According to r2SCAN meta-GGA, Na2Zn(SO4)2·4H2O (space group P21/c) has a phonon entropy S_ph(50 K) of 30 J/(mol K), a phonon entropy S_ph(100 K) of 108 J/(mol K), a phonon entropy S_ph(200 K) of 260 J/(mol K), a phonon entropy S_ph(298 K) of 382 J/(mol K), a phonon entropy S_ph(600 K) of 670 J/(mol K) and a phonon entropy S_ph(1000 K) of 925 J/(mol K).
At the r2SCAN+rVV10 level, silicon calcium boron oxynitride glass (Si0.68Ca0.2B0.12O1.539N0.134) (remark: a learned potential made the glass) shows a vibrational entropy S_vib at 300 K of 1.79 k_B per atom and a zero-point energy per atom of 101 meV atom⁻¹.
At the r2SCAN meta-GGA level, BaRu3Sn6 (space group Cmcm) shows an E_hull of 0.0 meV atom⁻¹, a cohesive energy of the solid of 4.36 eV/atom, a total density of states (TDOS) at E_F of 0.41 per eV per atom, a Sommerfeld parameter γ from the bare DOS at E_F of 9.7 mJ/(mol K²), a mass density of 8.00 g cm⁻³ and a formation energy per atom including spin-orbit coupling of -0.312 eV/atom.
At the r2SCAN meta-GGA level, KAuS (space group Cmcm) shows a lowest zone-centre optic mode frequency (negative when imaginary) of 44.17 cm^-1, an average linear thermal expansion coefficient at 300 K of 30.71 ×10⁻⁶ K⁻¹, an average Grüneisen parameter at 300 K of 1.143, a Cp (300 K) of 72.99 J/(mol K) and an absolute entropy at 298.15 K of 129.15 J/(mol K).
At the a learned potential, harmonic, at constant volume, without any electrons' part, on a structure that the potential relaxed and DFT didn't level, Cr3GeB4 (space group P-6m2) shows a MLIP harmonic C_V(298 K) of 136.0 J/(mol K).
According to r2SCAN meta-GGA, Cu2Cr3NbS8 (space group C2) has an E_hull of 0.0 meV atom⁻¹, a cohesive energy of the solid of 4.40 eV/atom, a total density of states (TDOS) at E_F of 0.018 per eV per atom, a Sommerfeld parameter γ from the bare DOS at E_F of 0.6 mJ/(mol K²) and a mass density of 4.27 g cm⁻³.
According to r2SCAN meta-GGA, LaTa7O19 (lanthanum heptatantalate) (space group P-6c2) has a molar heat capacity at constant volume at 50 K of 81 J/(mol K), a molar heat capacity at constant volume at 100 K of 211 J/(mol K), a molar heat capacity at constant volume at 200 K of 400 J/(mol K), a molar heat capacity at constant volume at 298 K of 502 J/(mol K), a molar heat capacity at constant volume at 600 K of 618 J/(mol K) and a molar heat capacity at constant volume at 1000 K of 651 J/(mol K).
At the PBEsol+DMFT level, B2 TiCo (space group Pm-3m) shows a γ of 10.718 mJ/(mol K²).
According to PBEsol+DMFT, TiVSn2S8 (space group P2/m) (ε_biax = +2% in the (001) plane, all other strains zero) has a γ of 33.34 mJ/(mol K²).
According to r2SCAN meta-GGA, Sc6RuGa2 (space group P-62m) has an E_hull of 35 meV atom⁻¹, a cohesive energy of the solid of 4.51 eV/atom, a total density of states (TDOS) at E_F of 0.69 per eV per atom, a Sommerfeld parameter γ from the bare DOS at E_F of 14.67 mJ/(mol K²) and a mass density of 4.54 g cm⁻³.
At the r2SCAN, harmonic, at constant volume level, Ga2Te3 (gallium(III) telluride) (space group Cc) shows an isochoric heat capacity at 298 K from r2SCAN harmonic lattice dynamics of 120.0 J/(mol K). In experiments on Ga2Te3 (F-43m), the heat capacity is 129.58 J/(mol K) (298 K).
At the DFT (PBEsol) level, GaAl3N4 (space group I-42m) shows a lowest zone-centre optic mode frequency (negative when imaginary) of 256.4 cm^-1, an average linear thermal expansion coefficient at 300 K of 3.146 ×10⁻⁶ K⁻¹, an average Grüneisen parameter at 300 K of 0.759, a Cp (300 K) of 127.44 J/(mol K) and an absolute entropy at 298.15 K of 95.60 J/(mol K).
According to r2SCAN+U, Ag3Ni2RhO6 (space group C2/m) has an E_hull of 0.0 meV atom⁻¹, a total density of states (TDOS) at E_F of 0.37 per eV per atom, a Sommerfeld parameter γ from the bare DOS at E_F of 10.6 mJ/(mol K²) and a mass density of 7.35 g cm⁻³.
At the r2SCAN meta-GGA level, LaPt2Au3 (space group P6/mmm) shows an E_hull of 72 meV atom⁻¹, a cohesive energy of the solid of 4.89 eV/atom, a total density of states (TDOS) at E_F of 0.22 per eV per atom, a Sommerfeld parameter γ from the bare DOS at E_F of 3.06 mJ/(mol K²), a mass density of 15.5 g cm⁻³ and a formation energy per atom including spin-orbit coupling of -0.631 eV/atom.
According to r2SCAN meta-GGA, V6CoAl (space group Pm-3) has an E_hull of 62 meV atom⁻¹, a cohesive energy of the solid of 4.70 eV/atom, a total density of states (TDOS) at E_F of 1.06 per eV per atom, a Sommerfeld parameter γ from the bare DOS at E_F of 19.92 mJ/(mol K²) and a mass density of 6.30 g cm⁻³.
At the r2SCAN, quasi-harmonic to first order, at constant pressure, with the electrons' part, if any level, YFe4Al (space group F-43m) shows a heat capacity at constant pressure at 300 K (r2SCAN) of 145.8 J/(mol K).